PtGaAlO5 (No. 12) by r2SCAN meta-GGA => unit cell volume 369.6 Å³, number of formula units Z 4
Cs2V5O13 (No. 107) by r2SCAN+U => volume of the unit cell 714.8 Å³, number of formula units Z 2, volume per atom 17.87 Å³
Cu2S (Cmcm) by r2SCAN+rVV10 => cell volume (Z = 4) 189.5 Å³
TaP (No. 109) by PET-OMAD-S (machine-learned potential) => unit cell volume (Z = 4) 123.6 Å³, volume per atom 15.45 Å³
TaNb3W4 (I4mm) by PET-OMat-S (machine-learned potential) => cell volume V 274.0 Å³, number of formula units Z 2, volume per atom 17.12 Å³
ScNb3Re2 (Imm2) by DFT (PBE) => volume of the unit cell 218.5 Å³, number of atoms in the cell 12
V4Cr3Sn (No. 229) by DFT (PBE) => cell volume V 217.9 Å³, number of formula units Z 2
Cr5FeIr2N2 (No. 139) by r2SCAN meta-GGA (remark: doubtful: the cells may be in different spin or electronic states, so their differences needn't come from the stated change) => unit cell volume (20 atoms) 234.1 Å³
rutile-type RuO2 by GFN1-xTB (tight binding) => volume of the unit cell 63.36 Å³, number of atoms in the cell 6, volume per atom 10.56 Å³
HgTe (No. 216) by r2SCAN meta-GGA => cell volume V (Z = 4) 284.1 Å³, volume per atom 35.51 Å³
CsLaIr4Ge2Si2 (P4/mmm) by DFT (PBEsol) => unit cell volume 207.0 Å³, number of atoms in the cell 10
AgHgInS3 (No. 8) by SCAN+rVV10 => unit cell volume (Z = 2) 294.7 Å³
In2Al2N3Sb (Cm) by r2SCAN meta-GGA => unit cell volume 273.3 Å³, number of atoms in the cell 16
Co2AlSn2 (No. 164) by DFT (PBEsol) => unit-cell volume 78.44 Å³, number of atoms in the cell 5, volume per atom 15.69 Å³
HfAgNiAl (No. 186) by r2SCAN+SOC => unit-cell volume 129.1 Å³, number of atoms in the cell 8
L12 Ti3Au by BLYP => volume of the unit cell 70.07 Å³, number of atoms in the cell 4, volume per atom 17.52 Å³
Li9NO3 (Pm-3m) by MACE-MPA-0+D3(BJ) (machine-learned potential) => cell volume (Z = 1) 104.0 Å³
TlMgCl3 (No. 62) by r2SCAN+rVV10 => unit-cell volume 481.4 Å³, number of atoms in the cell 20, volume per atom 24.07 Å³
Sn3SSe2 (No. 71) by DFT (PBEsol) => cell volume 303.6 Å³, number of formula units Z 2
BiTeH (No. 2) by rVV10 => volume of the conventional unit cell 180.1 Å³, number of formula units Z 2
Rh2CuBi6 (No. 8) by r2SCAN meta-GGA => volume of the unit cell (Z = 2) 462.4 Å³
K2SeS2 (Cmc21) by r2SCAN+rVV10 => volume of the unit cell (Z = 4) 541.2 Å³
Ca2Hg3Ge (No. 166) by PBE+D3(BJ) => cell volume (hexagonal axes) 435.2 Å³, number of formula units Z 3
Ca2Ta8C9 (R-3m) by revTPSS => volume of the conventional unit cell (hexagonal axes) 708.5 Å³, number of formula units Z 3
C6H4Ag2N4 (No. 14) by r2SCAN+rVV10 => unit cell volume (Z = 2) 346.6 Å³, volume per atom 10.83 Å³
SnPbO3 (R-3) by rVV10 (remark: doubtful: it relaxed to a cell whose proportions differ from the given one's by over 8%) => unit cell volume (hexagonal axes) 496.3 Å³, number of atoms in the cell 30
FeCo5Ga2 (No. 166) by r2SCAN meta-GGA => cell volume V (hexagonal axes, Z = 3) 276.0 Å³
La3Ni2Ge7 (No. 65) by r2SCAN meta-GGA => cell volume V (Z = 2) 482.6 Å³
tetragonal perovskite PbTiO3 by DFT-LDA => unit cell volume 59.93 Å³, number of atoms in the cell 5
Mg4Pd3Zn (No. 166) by DFT (PBEsol) => conventional cell volume (hexagonal axes) 381.2 Å³, number of formula units Z 3
VMoCl6 (No. 189) by r2SCAN+U+rVV10 => cell volume (16 atoms) 395.4 Å³, volume per atom 24.71 Å³
WO2F2 (No. 63) by r2SCAN+rVV10 => volume of the conventional unit cell (20 atoms) 248.8 Å³, volume per atom 12.44 Å³